DFT (r2SCAN) gives tetragonal Ni7GaP2 (I4/mmm, #139) a unscreened plasma energy of free electrons of 4.00 eV, a least unscreened plasma energy over polarisations of 3.69 eV, a lowest plasmon of 20.36 eV, a plasmonic quality −ε1/ε2 at 633 nm of 0.38, a sunlight absorbed by an opaque piece of 38 % and a daylight through a 10 nm film of 26 %.
DFT (r2SCAN) predicts that monoclinic La3CoIn (C2/m, #12) has a unscreened plasma energy of free electrons of 2.50 eV, a least unscreened plasma energy over polarisations of 2.29 eV, a lowest plasmon of 10.63 eV, a plasmonic quality −ε1/ε2 at 633 nm of 0.09, a sunlight absorbed by an opaque piece of 41 % and a daylight through a 10 nm film of 21 %.
DFT (r2SCAN) predicts that orthorhombic TiV2P (Cmcm, #63) has a unscreened plasma energy of free electrons of 3.47 eV, a least unscreened plasma energy over polarisations of 3.21 eV, a lowest plasmon of 20.56 eV, a sunlight absorbed by an opaque piece of 43 %, a daylight through a 10 nm film of 19 % and a width of hyperbolic range of 0.00 eV.
DFT (r2SCAN) gives Ti2Pt9Al (P4/mmm) a unscreened plasma energy of free electrons of 2.93 eV, a sunlight absorbed by an opaque piece of 39 %, a daylight through a 10 nm film of 9 %, a width of hyperbolic range of 0.00 eV and a mean interband ε2 from 800 to 2500 nm of 36.
DFT (r2SCAN) predicts that monoclinic Ca3Cu2Sn3 (C2/m, #12) has a unscreened plasma energy of free electrons of 3.93 eV, a least unscreened plasma energy over polarisations of 3.10 eV, a lowest plasmon of 12.46 eV, a plasmonic quality −ε1/ε2 at 633 nm of 0.40, a sunlight absorbed by an opaque piece of 39 % and a daylight through a 10 nm film of 34 %.
DFT (r2SCAN) gives cubic PtAsS (P213, #198) a unscreened plasma energy of free electrons of 3.15 eV, a lowest plasmon of 20.74 eV, a sunlight absorbed by an opaque piece of 54 %, a daylight through a 10 nm film of 41 % and a mean interband ε2 from 800 to 2500 nm of 24.
DFT (r2SCAN) predicts that hexagonal Ti4Ga3 (P6/mmm, #191) has a unscreened plasma energy of free electrons of 3.78 eV, a least unscreened plasma energy over polarisations of 3.05 eV, a lowest plasmon of 17.25 eV, a plasmonic quality −ε1/ε2 at 633 nm of 0.13, a sunlight absorbed by an opaque piece of 41 % and a daylight through a 10 nm film of 24 %.
DFT (r2SCAN) predicts that tetragonal Ca2ScRh7P3 (I-4m2, #119) has a unscreened plasma energy of free electrons of 3.25 eV, a least unscreened plasma energy over polarisations of 1.93 eV, a lowest plasmon of 13.72 eV, a plasmonic quality −ε1/ε2 at 633 nm of 0.30, a sunlight absorbed by an opaque piece of 40 % and a daylight through a 10 nm film of 27 %.
DFT (r2SCAN) gives tetragonal Rb2Mg5Tl3 (I4/mmm, #139) a unscreened plasma energy of free electrons of 3.77 eV, a least unscreened plasma energy over polarisations of 1.79 eV, a lowest plasmon of 8.95 eV, a plasmonic quality −ε1/ε2 at 633 nm of 0.23, a sunlight absorbed by an opaque piece of 39 % and a daylight through a 10 nm film of 23 %.
DFT (r2SCAN) gives cubic ScMgNiIr (F-43m, #216) a unscreened plasma energy of free electrons of 4.02 eV, a lowest plasmon of 13.46 eV, a plasmonic quality −ε1/ε2 at 633 nm of 0.77, a sunlight absorbed by an opaque piece of 36 %, a daylight through a 10 nm film of 40 % and a mean interband ε2 from 800 to 2500 nm of 54.
DFT (r2SCAN) gives rhombohedral CaNiCuAl (R3m, #160) a unscreened plasma energy of free electrons of 5.94 eV, a least unscreened plasma energy over polarisations of 3.55 eV, a lowest plasmon of 11.92 eV, a plasmonic quality −ε1/ε2 at 633 nm of 0.50, a sunlight absorbed by an opaque piece of 35 % and a daylight through a 10 nm film of 40 %.
DFT (r2SCAN) gives tetragonal Zr2WIn (P4/mmm, #123) a unscreened plasma energy of free electrons of 3.92 eV, a least unscreened plasma energy over polarisations of 3.21 eV, a lowest plasmon of 16.32 eV, a sunlight absorbed by an opaque piece of 47 %, a daylight through a 10 nm film of 20 % and a width of hyperbolic range of 0.00 eV.
DFT (r2SCAN) predicts that orthorhombic Ba4Au3Br (Cmmm, #65) has a unscreened plasma energy of free electrons of 1.62 eV, a least unscreened plasma energy over polarisations of 1.53 eV, a lowest plasmon of 2.36 eV, a width of clear window above plasmon of 0.00 eV, a plasmonic quality −ε1/ε2 at 633 nm of 2.2 and a sunlight absorbed by an opaque piece of 46 %.
DFT (r2SCAN) predicts that monoclinic Ca3Ni2Ge4 (C2/m, #12) has a unscreened plasma energy of free electrons of 3.38 eV, a least unscreened plasma energy over polarisations of 2.17 eV, a lowest plasmon of 14.60 eV, a sunlight absorbed by an opaque piece of 49 %, a daylight through a 10 nm film of 34 % and a width of hyperbolic range of 0.00 eV.
DFT (r2SCAN) gives rhombohedral Ca2InN (R-3m, #166) a unscreened plasma energy of free electrons of 3.59 eV, a least unscreened plasma energy over polarisations of 0.75 eV, a lowest plasmon of 11.11 eV, a plasmonic quality −ε1/ε2 at 633 nm of 0.97 and a sunlight absorbed by an opaque piece of 43 %.
DFT (r2SCAN) gives rhombohedral Y2SnC (R-3m, #166) a unscreened plasma energy of free electrons of 4.34 eV, a least unscreened plasma energy over polarisations of 1.45 eV, a lowest plasmon of 13.09 eV, an interband onset of 0.71 eV and a sunlight absorbed by an opaque piece of 50 %.